Formula & Symmetry & Theory & Result \\
\hline
O'3-NaNiO2 & - & LAK & volume of the conventional unit cell (Z = 2) 79.92 Å³; volume per atom 9.990 Å³ \\
As2Sb2Sc5 & Cmce & DFT (r2SCAN) & cell volume V 789.5 Å³; number of atoms in the cell 36; volume per atom 21.93 Å³ \\
CoAl2F9 & P-3m1 & hybrid DFT (HSE06) & volume of the unit cell 148.4 Å³; number of atoms in the cell 12 \\
BaPH & R3m & DFT-LDA & unit-cell volume (hexagonal axes) 207.2 Å³; number of formula units Z 3; volume per atom 23.02 Å³ \\
Sr2Au10AlGa & P-4m2 & DFT (PBEsol) & cell volume (14 atoms) 268.6 Å³; volume per atom 19.18 Å³ \\
O7Sc2Si2 & P2_1/m & r2SCAN+D3(BJ) & unit-cell volume (22 atoms) 243.8 Å³; volume per atom 11.08 Å³ \\
W3GaN & Pm-3m & DFT (PBE) & unit cell volume (5 atoms) 69.66 Å³; volume per atom 13.93 Å³ \\
CuCN2 & Cmcm & DFT (r2SCAN) & unit cell volume (Z = 4) 174.7 Å³ \\
BaO6RhW & P312 & DFT (r2SCAN) & cell volume 136.9 Å³; number of atoms in the cell 9 \\
InSi & P-3m1 & DFT (r2SCAN) & unit cell volume (80 atoms) 1906 Å³; volume per atom 23.82 Å³ \\
Hf2Se6Te & P-31m & BEEF-vdW & cell volume (Z = 1) 261.2 Å³ \\
Eu3S9Sb4 & Pnma & PBE+D3 & unit-cell volume (64 atoms) 1489 Å³ \\